Task: estimate the HSE06+SOC result for electrons as charge carriers in Hf1 S2 (P21/m).
Answer: maximum PF/τ at 300 K 9.5 ×10¹⁰ W/(m K² s), maximum PF/τ at 600 K 27 ×10¹⁰ W/(m K² s) and maximum PF/τ at 900 K 46 ×10¹⁰ W/(m K² s)

Q: What does r2SCAN+rVV10 give for a film of CsCl-type NdCd (100) on rock-salt CdO (100) (remark: this method failed a lab check: work of separation)?
A: The work of separation W_sep is 2.30 J/m2.

Task: estimate the r2SCAN+U result for Ba2Tb2Mn4O11 (Ibam) (remark: 4f levels left out).
Answer: energy above the convex hull 3 meV per atom, crystal density 6.94 g/cm3 and net moment of the non-4f electrons 0.00 μB per formula unit

Q: What does r2SCAN+U+rVV10 give for Cl6 Mn1 Ni2 (C2/m)?
A: The effective mass of electrons is 6.50 m_e.

Q: What does r2SCAN meta-GGA give for Cu2CdSiS4 (I-42m) (remark: signs depend on the cell's orientation)?
A: The EO coefficient r41 is 1.36 pm/V and the EO coefficient r63 is 0.93 pm/V.

Q: What does HSE06 hybrid DFT give for the (010) surface of LuYO2(O2) (Cm) (ending in LuYO2(O2) over LuYO2(O2), from the bulk band edges)?
A: The surface ionization energy is 5.62 eV.

Task: estimate the r2SCAN meta-GGA result for Ag1 La1 Mg1 (P-6m2).
Answer: interband part of Im ε(ω) at a photon energy of 3 eV 9.1 and interband part of Im ε(ω) at a photon energy of 5 eV 5.3

Task: estimate the r2SCAN+rVV10 result for Cr1 Mn1 Se4 (P2/m).
Answer: volume per atom 20.5 Å³ per atom

Task: estimate the HSEsol result for a (1 1 0) slab of Ir4 Zn5 (I4/mmm) (22.5 Å film) (remark: doubtful: it includes the strain energy of another functional's geometry).
Answer: surface energy γ 2.71 J/m2

Task: estimate the r2SCAN+rVV10 with HSE06 band edges result for the v_Se defect in ordered Mg0.75Hg0.25Se (P-43m) (in the growth that favours it most) (remark: further charges may be stable).
Answer: defect formation energy at the valence band maximum (q = +2) 0.09 eV, defect formation energy at the valence band maximum (q = +1) 1.74 eV and defect formation energy at the valence band maximum (q = 0) 2.34 eV

Task: estimate the r2SCAN+rVV10 result for Pu3 Sb1 (Pm-3m).
Answer: Pu 6d partial density of states at the Fermi level per eV per Pu atom 0.37, Pu 5f partial density of states at the Fermi level per eV per Pu atom 3.50, Sb 5s partial density of states at the Fermi level per eV per Sb atom 0.011 and Sb 5p partial density of states at the Fermi level per eV per Sb atom 0.11

Q: What does r2SCAN meta-GGA give for MgTiPd2Al2 (P-3m1)?
A: The average net Bader charge per Mg atom is 1.59 e, the average net Bader charge per Ti atom is 1.24 e, the average net Bader charge per Pd atom is -2.61 e and the average net Bader charge per Al atom is 1.19 e.

Q: What does r2SCAN meta-GGA give for Ca2 F2 Mg5 O22 Si8 (C2/m)?
A: The calculated E_g is 5.98 eV.

Task: estimate the EAM (force field) result for Ni3 W4 (P6/mmm).
Answer: min. optical phonon freq. at Γ (imag. as negative) 98.91 cm⁻¹

Task: estimate the r2SCAN meta-GGA result for CdBe2Se3 (Fdd2) (remark: signs depend on the cell's orientation).
Answer: piezoelectric charge constant (d15) 1.4 pC/N, piezoelectric charge constant (d24) 0.0 pC/N, piezoelectric charge constant (d31) 0.2 pC/N, piezoelectric charge constant (d32) -0.4 pC/N and piezoelectric charge constant (d33) 0.2 pC/N

Task: estimate the r2SCAN meta-GGA result for Mo1 Nb3 Ru2 (P4/mmm) (-1.5% uniaxial strain along [001]) (remark: doubtful: the k-mesh, or the interpolation on it, may be too coarse).
Answer: N(E) within ~0.2 eV of E_F 0.718 states/eV per atom